{"compound": "BaMgTe2", "space_group": "P4/mmm", "method": "vdW-DF-C09", "remark": "without LO-TO splitting", "maximum zone-center phonon frequency (no LO-TO splitting) [cm-1]": 157}
{"compound": "AgGaSeS", "space_group": "I2_12_12_1, #24", "system": "valence-band holes", "method": "r2SCAN with spin–orbit coupling", "remark": "The undoped crystal's own electrons and holes change the coefficient by 10 μV/K or more up to 10¹⁸ per cm³ at 900 K, and the second set's often at heavier doping and lower temperature too. Those values hang on the gap, and on giving electrons and holes the same relaxation time. r2SCAN usually makes a gap too narrow. HSE06 gives these bands a gap of 1.83 eV", "300 K Seebeck coefficient when doped to 1e+18 carriers per cubic centimeter [uV/K]": 537, "300 K Seebeck coefficient when doped to 1e+19 carriers per cubic centimeter [uV/K]": 346, "300 K Seebeck coefficient when doped to 1e+20 carriers per cubic centimeter [uV/K]": 197, "300 K Seebeck coefficient when doped to 1e+21 carriers per cubic centimeter [uV/K]": 104}
{"compound": "YSc2Ti3Pt3", "space_group": "Amm2, #38", "method": "PBEsol", "volume [A^3/atom]": 18.7}
{"compound": "Ni2Rh4Cu3", "space_group": "C2/m, #12", "method": "r2SCAN with spin–orbit coupling", "orbital moment μL of Ni for b-axis magnetisation [μB]": 0.054}